First-principles data

compound; space group; system; method; remark; result
RbYBe2Br8; R-3; -; r²SCAN+rVV10; -; conduction-band effective mass 3.00 m₀
aluminium monotelluride; #166; -; PET-OMat-S (machine-learned potential); doubtful: it includes the strain energy of another functional's geometry; ΔE (vs. R3m phase) -1.37 meV atom⁻¹
Ag2PO4; #2; -; r²SCAN; -; computed smallest direct gap 0.11 eV
Hf2Ni3Zn2; #166; -; r²SCAN; -; density of states at the Fermi energy 0.43 per eV per atom
RuAsP; #31; -; r²SCAN with spin–orbit coupling; The undoped crystal's own electrons and holes change the coefficient by 10 μV/K or more up to 10¹⁸ per cm³ at 600 K and up to 10¹⁹ at 900 K, and the second set's often at heavier doping and lower temperature too. Those values hang on the gap, and on giving electrons and holes the same relaxation time. r2SCAN usually makes a gap too narrow. HSE06 gives these bands a gap of 0.98 eV; "undoped Seebeck coefficient at 300 K 320 μV K⁻¹; undoped Seebeck coefficient at 600 K 126 μV K⁻¹; undoped Seebeck coefficient at 900 K 39 μV K⁻¹"
HfNb(PO4)3; R3c; electrons; r²SCAN with spin–orbit coupling; -; "Seebeck coefficient α for a doping density of 1e+18/cm³ at 600 K -757 μV K⁻¹; Seebeck coefficient α for a doping density of 1e+19/cm³ at 600 K -559 μV K⁻¹; Seebeck coefficient α for a doping density of 1e+20/cm³ at 600 K -360 μV K⁻¹; Seebeck coefficient α for a doping density of 1e+21/cm³ at 600 K -156 μV K⁻¹"
Cu2InBSe4; #82; -; AMSET without the carriers' screening of phonons (r²SCAN's bands fitted to HSE06's, with spin-orbit coupling); -; "relative contribution of polar optical phonons to hole scattering in the pure crystal at 600 K 95 %; AMSET p-type PF_best/PF_worst at 600 K and the optimal doping for the best axis 1.4; doping-optimised p-type AMSET power factor along the most favourable axis at 600 K 25.5 μW/(cm K²); electrical conductivity σ computed with AMSET for 10¹⁹ cm⁻³ hole doping at 600 K 27 S/cm; hole mobility at p = 10¹⁹ cm⁻³ and 600 K (AMSET) 17 cm2/V·s"
ZrNiSi; #62; conduction-band electrons; r²SCAN with spin–orbit coupling; The undoped crystal's own electrons and holes change the coefficient by 10 μV/K or more up to 10²¹ per cm³ at 300 K, up to 10²¹ at 600 K and up to 10²¹ at 900 K, and the second set's often at heavier doping and lower temperature too. Those values hang on the overlap, and on giving electrons and holes the same relaxation time. HSE06 gives these bands no gap; "Seebeck coefficient α for a doping density of 1e+18/cm³ at 900 K -57 μV K⁻¹; Seebeck coefficient α for a doping density of 1e+19/cm³ at 900 K -57 μV K⁻¹; Seebeck coefficient α for a doping density of 1e+20/cm³ at 900 K -60 μV K⁻¹; Seebeck coefficient α for a doping density of 1e+21/cm³ at 900 K -81 μV K⁻¹"
ordered Hf0.5Ti0.5O2; #113; +1% biaxial strain parallel to (001), zero out-of-plane strain; r²SCAN; doubtful; conduction-band effective mass 3.47 m₀
HfVSi2O7; #5; 3 GPa; HSE; -; lowest Γ-point phonon frequency excluding acoustic modes (imaginary reported as negative) 140.9 1/cm
glassy strontium-titanium-oxygen (20 at.% Sr, 20 at.% Ti and 60 at.% O); -; tungsten substitutional on titanium, arithmetic mean over sites; r²SCAN; "the same calculation in HSE06 failed its lab check; a learned potential made the glass"; "(2+/1+) defect level above the top of the valence band 2.59 eV; (1+/0) defect level above the top of the valence band 2.96 eV; (0/1-) defect level above the top of the valence band 3.36 eV"
Rb2KHoF6; #14; -; r²SCAN; -; "mean atoms-in-molecules (AIM) basin volume for Rb 27.1 Å3; mean atoms-in-molecules (AIM) basin volume for K 19.1 Å3; mean atoms-in-molecules (AIM) basin volume for Ho 12.9 Å3; mean atoms-in-molecules (AIM) basin volume for F 18.2 Å3"
Ti7Nb3Ga3Sb3; P-62m; -; r²SCAN; -; "partial DOS of Ti 3d states at E_F per eV and Ti atom 0.86; partial DOS of Nb 4d states at E_F per eV and Nb atom 0.92; partial DOS of Ga 4s states at E_F per eV and Ga atom 0.007; partial DOS of Ga 4p states at E_F per eV and Ga atom 0.12; partial DOS of Sb 5s states at E_F per eV and Sb atom 0.013; partial DOS of Sb 5p states at E_F per eV and Sb atom 0.052"
(0 0 1)-oriented wolframite-type magnesium molybdate surface; #13; top layer O, then O and MgMo; r²SCAN; -; E_surf 1.04 J m-2
CaCrSi; P4/nmm; -; r²SCAN; -; "shear modulus μ 26 GPa; Young modulus 69 GPa"
TaC(110) with a Re(0001) overlayer; -; -; r²SCAN+rVV10; -; "W_sep 5.80 J m-2; min(W_sep, 2γ_metal) 5.80 J m-2; equilibrium wetting angle θ_eq 36 deg; film–substrate separation 2.07 Å"
BiCuW2O8; #2; -; r²SCAN; -; "formation energy relative to the convex hull 28 meV atom⁻¹; cohesive energy 5.62 eV/atom; mass density 7.98 g/cm3; spin-orbit-corrected formation energy per atom -1.831 eV/atom"
Ba4Ge3O10; C2/c; -; r²SCAN; -; V/N 16.9 Å³ per atom
(20-23)-oriented HfTaCN surface; #186; -; r²SCAN; -; E_surf 2.75 J m-2
Pd4BiAs3; #44; -; r²SCAN; -; "ε_2 at 3 eV excluding the intraband (Drude) term 14; ε_2 at 5 eV excluding the intraband (Drude) term 7.3"
titanium disilicide; #15; niobium substitutional on titanium, sublattice concentration 1/10; vdW-DF-cx; doubtful: it includes the strain energy of another functional's geometry; substitutional energy 0.45 eV
gallium sesquitelluride; #8; -; r²SCAN+rVV10; -; V/N 31.2 Å³ per atom
KGaBr4; R3c; -; r²SCAN+rVV10; -; bulk modulus 11 GPa
Y2Ir2Zn15; #166; -; r²SCAN; -; "bare conduction-electron plasma energy E_p 3.33 eV; lowest unscreened intraband plasma energy over electric-field directions 3.15 eV; energy of the lowest-lying plasmon 14.14 eV; negative of the ratio of the real to the imaginary part of the permittivity at 633 nm 0.58; solar absorptance of an opaque sample 32 %; visible light transmittance of a 10 nm film 27 %"
Mo3S3Se2Te; #156; +1.6% [1-100] uniaxial strain; rVV10; -; "energy difference ΔE with respect to the unstrained lattice 2.434 meV atom⁻¹; stress along the uniaxial loading direction (positive for tension) 2.376 GPa"
NaAg3Br4; #121; -; r²SCAN+rVV10; -; "DOS effective mass m_d* of the conduction band 0.30 m₀; effective density of states in the conduction band at 300 K 4.1e+18 per cm³; energy offset of the second conduction band from the first 2.64 eV; valence-band hole effective mass 1.6 m₀; density-of-states mass m_d* for holes 2.5 m₀; 300 K effective density of valence-band states N_V 9.7e+19 per cm³"
TiNb; #74; -; HSE; -; "density of states N(E) averaged over approximately E_F ± 0.2 eV 1.141 states/eV per atom; Fermi velocity averaged over the Fermi surface 3.668 10⁵ m/s"
glassy silicon-nitrogen-oxygen (40 at.% Si, 40 at.% N and 20 at.% O); -; interstitial copper, site-mean value, electron chemical potential at the VBM, atomic chemical potential from face-centered cubic Cu; r²SCAN; "the same calculation in HSE06 failed its lab check in oxides; a learned potential made the glass"; "defect formation energy (q = +2) 0.74 eV; defect formation energy (q = +1) 0.52 eV; defect formation energy (q = 0) 2.86 eV; defect formation energy (q = -1) 4.95 eV"
(1 1 0)-oriented C2H6N4O4PRb surface; #43; top layer H, then O (out of O2H2), N, C (out of CH), H, H (out of CH), H, ON, OH2 (out of O2H2), 2 N and O, from the bulk band edges; r²SCAN+rVV10; -; surface electron affinity χ 0.93 eV
Rh4PdPt3; #12; -; r²SCAN; -; "11 component of the elastic stiffness tensor in Voigt notation 387 GPa; 12 component of the elastic stiffness tensor in Voigt notation 198 GPa; 13 component of the elastic stiffness tensor in Voigt notation 162 GPa; 22 component of the elastic stiffness tensor in Voigt notation 379 GPa; 23 component of the elastic stiffness tensor in Voigt notation 194 GPa; 33 component of the elastic stiffness tensor in Voigt notation 407 GPa"
CaMg2Ag3; #123; -; r²SCAN; -; "ε_2 at 3 eV excluding the intraband (Drude) term 2.2; ε_2 at 5 eV excluding the intraband (Drude) term 2.7"
K2AgIn3Se6; C2/c; -; RPBE; -; enthalpy of formation -0.74 eV/atom